Computed values

We ran PBEsol+DMFT on TaNbAs2 (space group Imm2) and found that its electronic specific-heat coefficient γ is 0.512 mJ/(mol K²).